Calculated properties

C7H15NO10Zn (P-1)
functional: r2SCAN+rVV10
formation energy from the elements: -0.84 eV per atom

AgZn$_2$AlS$_2$O$_2$ (Fmm2)
functional: DFT-LDA
formation energy from the elements: -1.32 eV per atom

D022 tantalum trialuminide (I4/mmm)
functional: optB86b-vdW
formation energy from the elements: -0.32 eV per atom
measured: formation enthalpy = -95.3 kJ/mol, or -0.247 eV/atom (298 K, Knudsen effusion mass spectrometry)

La2Fe2O5S2 (C2/m)
functional: r²SCAN
formation energy from the elements: -2.23 eV per atom

MoCuAl intermetallic (Imma)
functional: MACE-MPA-0 (machine-learned potential)
formation energy from the elements: -0.14 eV per atom

Mn$_6$C$_2$O (P4$_2$/mnm)
functional: GGA-PBEsol
formation energy from the elements: -0.22 eV per atom

Sn5SSeTe3 (Cm)
functional: PET-MAD-S 1.6 (machine-learned potential)
formation energy from the elements: -0.33 eV per atom

Re$_2$Ir$_3$Zn intermetallic (P4/mmm)
functional: MACE-MPA-0 (machine-learned potential)
formation energy from the elements: -0.22 eV per atom

Ti$_5$SiB$_2$ (I4/mcm)
functional: r²SCAN
formation energy from the elements: -0.68 eV per atom

palladium tin antimonide Pd$_2$SnSb (Pbcm)
functional: r²SCAN
formation energy from the elements: -0.47 eV per atom

HfZrPd$_4$Ga$_2$ intermetallic (P$\bar{6}$m2)
functional: r²SCAN
formation energy from the elements: -0.77 eV per atom

Mo4Rh2Ir3 (C2/m)
functional: r²SCAN
formation energy from the elements: -0.23 eV per atom

Zr$_2$MnFe intermetallic (Fm$\bar{3}$m)
functional: r²SCAN
formation energy from the elements: -0.01 eV per atom

AgSn$_2$Bi intermetallic (Cmcm)
functional: GAM
remark: doubtful: it includes the strain energy of another functional's geometry
formation energy from the elements: 0.11 eV per atom

B$_2$O$_2$S (P2$_1$/m)
functional: r2SCAN+rVV10
formation energy from the elements: -1.84 eV per atom

Sn$_2$Au$_4$SbBi (I4/mmm)
functional: PET-MAD-S 1.6 (machine-learned potential)
formation energy from the elements: 0.01 eV per atom

calcium platinum germanide CaPtGe (Imm2)
functional: GGA-PBEsol
formation energy from the elements: -0.92 eV per atom

Th5Ir2H8O6 (I4/mmm)
functional: r2SCAN+rVV10
formation energy from the elements: -2.10 eV per atom

LuZrZn$_6$ intermetallic (P$\bar{6}$m2)
functional: MACE-MPA-0 (machine-learned potential)
formation energy from the elements: -0.28 eV per atom

strontium lanthanum copper oxide SrLaCuO$_4$ (I4mm)
functional: r²SCAN
formation energy from the elements: -2.50 eV per atom

NaScSiO$_4$ (Pnma)
functional: r²SCAN
formation energy from the elements: -3.17 eV per atom

Sc$_2$ZrCo$_3$ intermetallic (P$\bar{3}$m1)
functional: r²SCAN
formation energy from the elements: -0.33 eV per atom

ZnCo$_3$Sb$_4$O$_{14}$ (P6$_3$)
functional: r2SCAN+U
formation energy from the elements: -1.50 eV per atom

TaNb$_2$Mn$_3$ intermetallic (P4/mmm)
functional: r²SCAN
formation energy from the elements: -0.03 eV per atom